First-principles data

crystal; space group; theory; remark; result
pyrite-type manganese disulfide; -; HSE06+D3; D3 may have made this false; "unit cell volume 216.1 Å³; number of atoms in the cell 12"
V5W4; P-3m1, #164; DFT-PBEsol; -; "conventional cell volume 127.2 Å³; number of atoms in the cell 9"
cupric oxide; P42/mmc, #131; CHGNet 0.3.0 (machine-learned potential); -; "cell volume (4 atoms) 44.46 Å³; volume per atom 11.12 Å³"
Y4ZrSc3P4; C2/m, #12; MACE-MPA-0 (machine-learned potential); -; "unit cell volume 497.0 Å³; number of formula units Z 2"
GaSc2AlN4; Pmmm, #47; DFT-PBEsol; -; cell volume V (8 atoms) 81.29 Å³
KMnZnSb2; I-4m2, #119; DFT-r2SCAN; -; "unit-cell volume 280.4 Å³; number of formula units Z 2"
YLF (YLF); -; vdW-DF-cx; -; cell volume V (24 atoms) 289.2 Å³
strontium germanate; P-1, #2; DFT-HSE06; -; "cell volume V 458.1 Å³; number of atoms in the cell 30; volume per atom 15.27 Å³"
LiHfRhPb; F-43m; DFT-HSE06; -; unit-cell volume (16 atoms) 271.4 Å³
Ca3IrO5; Amm2, #38; DFT-r2SCAN; -; unit cell volume (144 atoms) 1846 Å³
Sc2Sb2Te3; R-3m, #166; DFT (LDA); -; unit-cell volume (hexagonal axes, 21 atoms) 588.9 Å³
Na2TeBr4I2; I4/m, #87; DFT-r2SCAN; -; "cell volume 671.1 Å³; number of atoms in the cell 18"
CuCrTeO6; Pc, #7; r2SCAN+U; -; "conventional cell volume 186.8 Å³; number of atoms in the cell 18"
Rb3TaS2Se2; Fmm2, #42; DFT-r2SCAN; -; "conventional cell volume 1115 Å³; number of formula units Z 4; volume per atom 34.85 Å³"
chalcopyrite copper aluminum disulfide; -; PET-MAD-S 1.6+D3(BJ) (machine-learned potential); -; "unit cell volume 289.0 Å³; number of formula units Z 4; volume per atom 18.06 Å³"
In3AlSbAs3; Amm2, #38; DFT-r2SCAN; -; "unit-cell volume 457.8 Å³; number of atoms in the cell 16; volume per atom 28.61 Å³"